{"compound": "TcMgCeN3", "space_group": "P21/m", "method": "r²SCAN", "r2SCAN gap without the coupling [eV]": 0.44}
{"compound": "Zr6PtBi2", "space_group": "P-62m", "method": "r²SCAN", "field gradient's asymmetry (Bi)": 0.00}
{"compound": "Sr3Zn2P4", "space_group": "C2/m", "method": "r²SCAN", "bulk over shear modulus": 1.53, "longitudinal sound speed [km/s]": 5.11, "transverse sound speed [km/s]": 3.02, "mean sound speed [km/s]": 3.35, "Debye temperature [K]": 351, "minimum lattice thermal conductivity [W/(m K)]": 0.77}
{"compound": "C15H15N3O3S", "space_group": "P-1", "method": "r²SCAN", "r2SCAN gap without the coupling [eV]": 3.40}
{"compound": "Sr2NF", "space_group": "Fd-3m", "method": "r²SCAN", "strongest Raman line [cm-1]": 219, "strongest Raman line percent of area": 72, "strongest Raman line efficiency [×10⁻⁹ per cm per sr]": 1100, "total Raman efficiency [×10⁻⁹ per cm per sr]": 1600, "mean electronic permittivity": 4.29}
{"compound": "Ca4Cl5F3", "space_group": "Pm", "method": "r²SCAN", "mean electronic relative permittivity": 2.845, "long-wavelength refractive index (mean over directions)": 1.687}
{"compound": "C18H32CdN6O8", "space_group": "C2", "system": "chlorine replacing oxygen, site 4c at 0.07 0.29 0.31", "method": "r²SCAN+rVV10 with HSE06 band edges", "unpaired electrons (charge +1)": 0.00, "unpaired electrons (charge 0)": 1, "unpaired electrons (charge -1)": 0.00}
{"compound": "Rh2HoB2C", "space_group": "I4/mmm", "method": "r²SCAN", "shear modulus [GPa]": 53.1, "Young's modulus [GPa]": 147, "Poisson ratio": 0.39, "density [g/cm³]": 9.21, "hydrostatic bulk modulus [GPa]": 217, "universal anisotropy index": 2.9}
{"compound": "Be4B6O12Se", "space_group": "I-43m", "method": "r²SCAN", "distance to the next valence band [eV]": 0.00}
{"compound": "amorphous As19Ge11Se70", "method": "r²SCAN+rVV10", "remark": "a learned potential made the glass; this method failed its lab check; its conductivities tend to be low", "Allen-Feldman thermal conductivity (100 K) [W/(m K)]": 0.126, "Allen-Feldman thermal conductivity (150 K) [W/(m K)]": 0.133, "Allen-Feldman thermal conductivity (200 K) [W/(m K)]": 0.137, "Allen-Feldman thermal conductivity (250 K) [W/(m K)]": 0.138, "Allen-Feldman thermal conductivity (400 K) [W/(m K)]": 0.141, "Allen-Feldman thermal conductivity (500 K) [W/(m K)]": 0.141}
{"compound": "SnGeSi2", "space_group": "I-42d", "system": "at 300 K", "method": "r²SCAN", "median free path (heat carriers) [nm]": 670, "median speed (heat carriers) [km/s]": 2.8, "median lifetime (heat carriers) [ps]": 230}
{"compound": "Ag2GeS3", "space_group": "Cmc21", "method": "r²SCAN shifted to the HSE06 gap", "calculated onset above band gap [eV]": 0.19, "onset of direct absorption at 10 per μm [eV]": 2.47, "direct absorption at 589 nm [per μm]": 4.9, "efficiency of an ideal solar cell 0.5 μm thick by direct absorption [%]": 23.0}
{"compound": "Au4Pd5", "space_group": "C2/m", "method": "MS0", "density of states within about 0.2 eV of the Fermi level [states/eV per atom]": 1.049}
{"compound": "Fd-3m Si (100) grown on Fd-3m Ge (100), lattice match 2", "method": "r²SCAN+rVV10 with HSE06 band edges", "valence offset (film less substrate) [eV]": -0.90, "experimental value": "the interface of Si with Ge: valence band offset 0.74 eV (in size, Ge grown on Si, not strain-free)"}
{"compound": "Fm-3m Ag (100) grown on P4/nmm BaHfN2 (001)", "method": "r²SCAN+rVV10", "shortest distance across [Å]": 2.48, "interface dipole [eV]": 2.95}
{"compound": "KBiPo2", "space_group": "R-3m", "method": "r²SCAN with spin–orbit coupling", "r2SCAN gap with the coupling [eV]": 0.00}